Rb2Pt3S4 (space group Fmmm, No. 69) by r2SCAN+rVV10 -> total spin moment per formula unit 0.00 μB
HfNbSCl7 (space group P-1) by r2SCAN+rVV10 -> total spin moment per formula unit 0.00 μB
Sc2Cl3 (space group C2/m, No. 12) by vdW-DF3-opt2 -> total spin moment per formula unit 0.00 μB
CoAuAgIn (space group I-4m2, No. 119) by LDA -> total spin moment per formula unit 0.00 μB
α-Sr2VO4 by PBEsol+SOC (remark: other calculations of this phase find no net moment) -> total spin moment per formula unit 0.84 μB
Fe2Co2Ni (space group R3m) by LDA (remark: another spin order may be lower) -> total spin moment per formula unit 8.32 μB
Rb3CeSc2S6 (space group C2/m) by r2SCAN+rVV10 -> total spin moment per formula unit 1.00 μB
Ti3Co4Rh2Sn3 (space group I4/mmm, No. 139) by r2SCAN -> total spin moment per formula unit 5.96 μB
MgIrSn3 (space group P3_121, No. 152) by PBE -> total spin moment per formula unit 0.00 μB
RbCl3 (space group P6_222, No. 180) by r2SCAN -> total spin moment per formula unit 0.00 μB
Sr2TiMnO6 (space group P4/mmm, No. 123) by TPSS (remark: not the ground state) -> total spin moment per formula unit 3.03 μB
Cr5CoSi2 (space group P-4m2, No. 115) by r2SCAN -> total spin moment per formula unit 0.00 μB
KPd2Se3 (space group P-3m1, No. 164) by r2SCAN+rVV10 -> total spin moment per formula unit 0.00 μB
PdPtAs4 (space group P21/c) by r2SCAN+rVV10 -> total spin moment per formula unit 0.00 μB
ScNiCoIn (space group F-43m) by GAM (remark: other calculations of this phase find no net moment) -> total spin moment per formula unit 1.07 μB
SrCaCu2Cl8 (space group I422, No. 97) by HSE06 (remark: another spin order may be lower) -> total spin moment per formula unit 2.00 μB
K3TaSe4 (space group I-43m) by HSE06 -> total spin moment per formula unit 0.00 μB
TaCl3 (space group C2/m) by B3LYP (remark: it relaxed far from the starting structure) -> total spin moment per formula unit 0.00 μB
SrMnPb (space group P4/nmm) by LDA (remark: not the ground state) -> total spin moment per formula unit 3.73 μB
Rb2TaO3F (space group I4mm) by HSEsol -> total spin moment per formula unit 0.00 μB
MnGeF4 (space group C2/c, No. 15) by PBEsol (remark: other calculations of this phase find no net moment) -> total spin moment per formula unit 5.00 μB
Cs2NaMnClF5 (space group I4mm, No. 107) by r2SCAN (remark: another spin order may be lower) -> total spin moment per formula unit 4.0 μB
Li3Fe2PdF12 (space group P2_1/c, No. 14) by r2SCAN+U -> total spin moment per formula unit 0.00 μB
monoclinic Sr2SiO4 by HSE06 -> total spin moment per formula unit 0.00 μB